Calculated properties

rVV10 run on 4Hb-tantalum(IV) selenide (P63/mmc), antimony incorporated on the selenium sublattice (Sb_{Se}) (site 2 of 2), substituted fraction x = 1/32 (remark: doubtful: the cells may differ in a second way, such as a distortion that only some of them made, so their differences needn't come from the stated change) finished: density of states within about 0.4 eV of the Fermi energy = 0.597 states/eV per atom
SG4 run on In4HgTe3 (P2/c) finished: density of states within about 0.4 eV of the Fermi energy = 0.372 states/eV per atom
rMS-RPBEl run on Ta2Mo4C3 (C2/m) finished: density of states within about 0.4 eV of the Fermi energy = 0.432 states/eV per atom
r²SCAN run on Sc3PdGa5 (P31m), neutral scandium monovacancy (V_{Sc}), supercell size: 27 atoms finished: density of states within about 0.4 eV of the Fermi energy = 0.335 states/eV per atom
r2SCAN+SOC run on ZrTiN (Pmmn), P substituting for N, 1 in 8 finished: density of states within about 0.4 eV of the Fermi energy = 0.635 states/eV per atom
GGA-PBEsol run on Li2MgRuO4 (P2/m) finished: density of states within about 0.4 eV of the Fermi energy = 0.314 states/eV per atom, spin polarization around the Fermi energy = -70.27 %, maximum atom-resolved spin moment = 1.232 μB
DFT-LDA run on U2SOTe2 (P-4m2), m/n superlattice, m = 1, n = 1 finished: density of states within about 0.4 eV of the Fermi energy = 1.952 states/eV per atom, spin polarization around the Fermi energy = 88.36 %, maximum atom-resolved spin moment = 1.813 μB
SCAN+rVV10 run on Nb2SiSSe (P3m1) finished: density of states within about 0.4 eV of the Fermi energy = 0.399 states/eV per atom
HSEsol run on Pt9Sn2Bi (P4/mmm) finished: density of states within about 0.4 eV of the Fermi energy = 0.307 states/eV per atom
GGA-PBEsol run on Ta8CuAuGa2 (P422), 1 + 1 superlattice finished: density of states within about 0.4 eV of the Fermi energy = 0.667 states/eV per atom
GGA-PBEsol run on Ta12Os3Ru (I4/mmm) finished: density of states within about 0.4 eV of the Fermi energy = 0.511 states/eV per atom, enthalpy of mixing ΔH_mix from the P4/mmm end members Ta3Ru and Ta3Os = -0.779 meV per atom
HSE12s run on IrCoZn6 (Pmm2) finished: density of states within about 0.4 eV of the Fermi energy = 0.322 states/eV per atom
r2SCAN+SOC run on ZrTa4C5 (I4/mmm), tungsten incorporated on the tantalum sublattice (W_{Ta}) (site 2 of 2), substituted fraction x = 1/20 finished: density of states within about 0.4 eV of the Fermi energy = 0.287 states/eV per atom
WC run on Ca2Pt4ZnSi3 (P-4m2), neutral calcium antisite on the zinc site (Ca_{Zn}), supercell size: 40 atoms finished: density of states within about 0.4 eV of the Fermi energy = 0.501 states/eV per atom
GGA-PBEsol run on InSbTe2, selenium incorporated on the tellurium sublattice (Se_{Te}) (5-fold site) in a sheet, substituted fraction x = 1/16 finished: density of states within about 0.4 eV of the Fermi energy = 0.301 states/eV per atom
BEEF-vdW run on LuAuAl (P31m), Hf substituting for Lu, 1 in 9 finished: density of states within about 0.4 eV of the Fermi energy = 0.471 states/eV per atom
MS-PBEl run on ScTi2Co3 (P4/mmm) finished: density of states within about 0.4 eV of the Fermi energy = 0.931 states/eV per atom
r²SCAN run on L12 TiCo3 (Pm-3m) (remark: doubtful) finished: density of states within about 0.4 eV of the Fermi energy = 0.754 states/eV per atom, spin polarization around the Fermi energy = -87.87 %, maximum atom-resolved spin moment = 1.310 μB
WC run on Cs2NaVI6 (P-3m1), neutral cesium self-interstitial (Cs_{i}), supercell size: 30 atoms finished: density of states within about 0.4 eV of the Fermi energy = 0.388 states/eV per atom, spin polarization around the Fermi energy = 99.31 %, net magnetic moment of the simulation cell (spin only) = 7.001 μB, maximum atom-resolved spin moment = 2.326 μB
GGA-PBEsol run on Sn2Si6C7Ge (Cm), arsenic incorporated on the carbon sublattice (As_{C}) (site 2 of 7), substituted fraction x = 1/14 (remark: doubtful: the cell isn't fully relaxed) finished: density of states within about 0.4 eV of the Fermi energy = 0.131 states/eV per atom
DFT-LDA run on WNbSi4 (P4/nmm) finished: density of states within about 0.4 eV of the Fermi energy = 0.234 states/eV per atom
TASK run on TaReTe4 (Amm2) finished: density of states within about 0.4 eV of the Fermi energy = 0.600 states/eV per atom
r2SCAN+SOC run on ScPdGa (Pnma) finished: density of states within about 0.4 eV of the Fermi energy = 0.480 states/eV per atom
DFT-LDA run on LuFeNO (P4/mmm), +−+− spin arrangement finished: density of states within about 0.4 eV of the Fermi energy = 0.726 states/eV per atom, maximum atom-resolved spin moment = 3.222 μB, energy relative to the FM-initialized state = 90.56 meV per Fe atom